Computed values

Within r²SCANh, hexagonal AlCe3 is found to have a unit-cell volume of 238.2 Å³ and a number of formula units Z of 2.
Within DFT (r2SCAN), sodium tetrafluoroaluminate (Cmcm) is found to have a cell volume (Z = 4) of 281.8 Å³.
Within DFT (r2SCAN), Pb2TeS (R-3m) is found to have a unit cell volume (hexagonal axes) of 366.2 Å³ and a number of formula units Z of 3.
Within r²SCAN+U, manganese titanate (R3c) is found to have a cell volume V (hexagonal axes, Z = 6) of 323.1 Å³.
Within r²SCAN+rVV10, FePS (P21/c) is found to have a unit cell volume of 154.9 Å³, a number of formula units Z of 4 and a volume per atom of 12.91 Å³.
Within DFT (r2SCAN), CoPt (P-1) is found to have a volume of the conventional unit cell (Z = 2) of 53.16 Å³ and a volume per atom of 13.29 Å³.
NiMnF4 (I41md) was studied in r²SCAN+U, where its cell volume (Z = 4) equals 291.8 Å³ and its volume per atom equals 12.16 Å³.
Within DFT (r2SCAN), In2N7Sc4Y (R3m) is found to have a unit cell volume (hexagonal axes, 42 atoms) of 512.0 Å³ and a volume per atom of 12.19 Å³.
GeHf (Cmcm) was studied in DFT (r2SCAN), where its unit cell volume equals 144.9 Å³ and its number of atoms in the cell equals 8.
InAlPAs (Pmm2) was studied in DFT-PBEsol, where its unit cell volume equals 96.11 Å³ and its number of formula units Z equals 1.
Within DFT (r2SCAN), Ta3Zn2N (P4132) is found to have a cell volume V of 335.5 Å³ and a number of formula units Z of 4.
Cl2I4Rb2Ti (C2/m) was studied in DFT (r2SCAN), where its volume of the unit cell (18 atoms) equals 664.4 Å³ and its volume per atom equals 36.91 Å³.